Calculated properties

DFT (PBE) run on rhombohedral O3 Zn1 Zr1 (space group R3c, #161) finished: cell volume V (hexagonal axes) = 358.5 Å³, number of formula units Z = 6